[r2SCAN] double perovskite TaInBa₂O₆: κ_ph,a (300 K, r2SCAN BTE) = 6.64 W/(m·K), κ_ph(300 K) parallel to b from the Peierls–Boltzmann equation at the r²SCAN level = 6.64 W/(m·K), lattice thermal conductivity κ_L in the c direction at room temperature from the phonon BTE with the r2SCAN functional = 6.64 W/(m·K), thermal-conductivity-weighted median phonon mean free path at room temperature from r2SCAN BTE calculations = 14.3 nm, average lattice thermal conductivity κ_L at room temperature without isotope scattering (Boltzmann transport equation, r2SCAN) = 6.67 W/(m·K), four-phonon scattering rate of heat-carrying phonons normalized to their total rate at room temperature (Boltzmann equation, r2SCAN functional) = 14.2 %
[r2SCAN+rVV10] Sn₅BiSe₇ [#63]: computed E_gap with SO coupling = 0.00 eV
[r2SCAN with HSE06 band edges] AlInCu₂Se₄ [#82], Si on the Al site, growth conditions giving the lowest defect formation energy: defect formation energy at the valence band maximum (q = +1) = -0.31 eV, defect formation energy at the valence band maximum (q = 0) = 1.15 eV, defect formation energy at the valence band maximum (q = -1) = 3.14 eV
[r2SCAN] GaMnZr [#74]: average on-site plus induced spin moment μ_s per Mn = 2.5 Bohr magnetons
[r2SCAN] CuMnBa₄Si₆ [#42] (remark: not the ground state): formation energy = -0.45 eV/atom
[r2SCAN] Pd5Au2In [I4/mmm]: atomic volume = 16.0 Å^3/atom
[PBEsol] ZrHf₂C₃ [#139]: intrinsic resistivity at 300 K = 15.6 μΩ-cm
[r2SCAN] Cs₄AsS₅ [#12]: formation energy = -1.07 eV/atom
[r2SCAN+rVV10] C12H10Cu2N4O8 [P21/c]: formation energy = -0.42 eV/atom
[r2SCAN] ZrPtCuSi2 [I-4m2]: unscreened plasma energy of the conduction electrons = 4.15 eV, minimum unscreened ħω_p over polarizations = 4.05 eV, first (lowest) plasmon energy = 19.38 eV, solar absorptance of an opaque sample = 45 %, visible light transmittance of a 10 nm film = 20 %, hyperbolic bandwidth = 0.00 eV
[r2SCAN+rVV10] C6H8MnN8O4 [Pnnm]: hull distance = 259 meV/atom, cohesive energy of the solid = 4.71 eV/atom, density = 1.83 g/cm³
[r2SCAN] Zn₃Ag₂Ni [#65]: colour parameter L* = 77, colour parameter a* = 9, color parameter b* = 1, C* = 9
[r2SCAN with HSE06's shift] amorphous La₀.₅₂Al₀.₄₈O₁.₁₃N₀.₂₅ (remark: a learned potential made the glass): computed E_Tauc = 3.978 eV, n at 633 nm = 1.999
[PBEsol] Pb₂In₈AsP₃ [#6] (remark: without LO-TO splitting): highest optical phonon frequency at Γ = 260 cm-1
[r2SCAN] ScMgCa₂Se₄ [#10]: g(E_F) = 0.34 per eV per atom
[r2SCAN] TaPt3 [Pmmn], (010) surface, ending in half a plane of TaPt over 2 Pt: out-of-plane displacement of outer tantalum atoms (positive away from the slab centre) = -0.30 Å, out-of-plane displacement of outer platinum atoms (positive away from the slab centre) = -0.04 Å